{"formula": "Sr2ScO3CoP (P4/nmm, 16 atoms per cell, powder XRD)", "source": "experimental", "volume of the unit cell": "249.1 Å³, or 15.57 Å³ per atom"}
{"formula": "PrB6 (CaB6 type, Pm-3m, 7 atoms per cell)", "source": "experimental", "volume of the unit cell": "69.99 Å³, or 10.00 Å³ per atom"}